Calculated properties

r2SCAN+rVV10 predicts that a C-type Pr2O3(110)/cubic Si(110) junction has a work of interfacial separation of 2.09 J/m², a shortest interatomic distance across the interface of 1.70 Å and an interface dipole Δ of -3.37 eV.
r2SCAN+rVV10 predicts that a WC-type MoP(0001)/trigonal SnS2(0001) junction (remark: this method failed a lab check: work of separation) has a work of interfacial separation of 3.28 J/m².
r2SCAN+rVV10 gives a cubic LaTe(100)/cubic LaSb(100) junction a work of interfacial separation of 1.39 J/m², a shortest interatomic distance across the interface of 3.19 Å and a work function of LaTe minus that of LaSb of -1.11 eV.
r2SCAN+rVV10 gives a cubic TiN(100)/zircon-type HfSiO4(110) junction (remark: this method failed a lab check: work of separation) a work of interfacial separation of 1.03 J/m².
r2SCAN+rVV10 gives Cu(111) deposited on fluorite-structured SrF2(110) (remark: this method failed a lab check: a work of adhesion's change between two substrates) a work of separation (WoS) of 0.43 J/m², a work of adhesion (capped at twice the metal surface energy) of 0.43 J/m² and a θc of 140 °.
r2SCAN+rVV10 gives a cubic TaN(100)/cubic HfO2(111) junction (remark: this method failed a lab check: work of separation) a work of interfacial separation of 1.89 J/m².
r2SCAN+rVV10 predicts that a rock-salt LiI(100)/tetragonal BaZrN2(001) junction has a work of interfacial separation of 0.675 J/m², a shortest interatomic distance across the interface of 2.17 Å and an interface dipole Δ of 3.60 eV.
r2SCAN+rVV10 gives Sn(100) deposited on δ-MoN-structured MoN(0001) a work of separation (WoS) of 1.53 J/m², a work of adhesion (capped at twice the metal surface energy) of 1.19 J/m², a θc of 0 ° and an interfacial separation of 1.66 Å.
r2SCAN+rVV10 predicts that W(110) deposited on fluorite-structured SrF2(111) (remark: this method failed a lab check: a work of adhesion's change between two substrates) has a work of separation (WoS) of 0.580 J/m², a work of adhesion (capped at twice the metal surface energy) of 0.585 J/m² and a θc of 148 °.
r2SCAN+rVV10 gives a trigonal B2O3(01-11)/tetragonal Bi2O2Te(112) junction a work of interfacial separation of 0.28 J/m², a shortest interatomic distance across the interface of 2.95 Å and an interface dipole Δ of -0.10 eV.
r2SCAN+rVV10 gives Cmcm HfSi2(010) on F-43m CdS(100) (remark: this method failed a lab check: work of separation) a work of interfacial separation of 2.10 J/m².
r2SCAN+rVV10 gives C2/m NbAs2(10-1) on I4/mmm La2BiO2(103) a work of interfacial separation of 0.84 J/m², a shortest interatomic distance across the interface of 1.92 Å and a work function of NbAs2 minus that of La2BiO2 of 1.51 eV.
r2SCAN+rVV10 gives P21/m Ta2Se3(10-1) on Fd-3m Mg2GeO4(110) (remark: this method failed a lab check: work of separation) a work of interfacial separation of 0.53 J/m².
r2SCAN+rVV10 predicts that a spinel ZnAl2S4(100)/monoclinic TaON(100) junction has a work of interfacial separation of 1.49 J/m², a shortest interatomic distance across the interface of 1.74 Å and an interface dipole Δ of 0.598 eV.
r2SCAN+rVV10 gives a tetragonal MgAs4(100)/cubic BaF2(110) junction a work of interfacial separation of 0.53 J/m², a shortest interatomic distance across the interface of 1.90 Å and an interface dipole Δ of 1.93 eV.
r2SCAN+rVV10 gives a hexagonal TaSi2(10-10)/L12 VRh3(110) junction a work of interfacial separation of 5.67 J/m², a shortest interatomic distance across the interface of 2.39 Å and a work function of TaSi2 minus that of VRh3 of -0.51 eV.
r2SCAN+rVV10 gives Al(111) deposited on HfO2(001) (tetragonal zirconia type) (remark: this method failed its lab check) a work of separation (WoS) of 1.29 J/m², a work of adhesion (capped at twice the metal surface energy) of 1.29 J/m² and a θc of 76 °.
r2SCAN+rVV10 predicts that Cr(110) deposited on scheelite-structured CaMoO4(001) (remark: this method failed a lab check: a work of adhesion's change between two substrates) has a work of separation (WoS) of 1.82 J/m², a work of adhesion (capped at twice the metal surface energy) of 1.82 J/m² and a θc of 115 °.
r2SCAN+rVV10 predicts that a cubic K2PtCl6(111)/cubic Cs2TeBr6(111) junction has a work of interfacial separation of 0.232 J/m², a shortest interatomic distance across the interface of 3.30 Å and an interface dipole Δ of -0.00208 eV.
r2SCAN+rVV10 gives CuPd(110) on TaN-ended TaN(0001) (ε-TaN structure) a work of separation (WoS) of 2.35 J/m², a work of adhesion (capped at twice the metal surface energy) of 2.35 J/m², a θc of 78 ° and an interfacial separation of 2.04 Å.
r2SCAN+rVV10 gives a monoclinic TaS3(10-1)/cubic TiN(100) junction a work of interfacial separation of 0.805 J/m², a shortest interatomic distance across the interface of 2.48 Å and a work function of TaS3 minus that of TiN of 2.06 eV.
r2SCAN+rVV10 predicts that P6/mmm LaZn5(0001) on R-3c FeBO3(0001) (remark: this method failed a lab check: work of separation) has a work of interfacial separation of 1.88 J/m².
r2SCAN+rVV10 gives Ni(111) on SnO2(101) (rutile structure) (remark: this method failed a lab check: a work of adhesion's change between two substrates) a work of separation (WoS) of 2.20 J/m², a work of adhesion (capped at twice the metal surface energy) of 2.20 J/m² and a θc of 96 °.
r2SCAN+rVV10 predicts that a tetragonal Ba4As2O(110)/hexagonal CaAgAs(10-10) junction has a work of interfacial separation of 1.02 J/m², a shortest interatomic distance across the interface of 2.24 Å and an interface dipole Δ of -1.14 eV.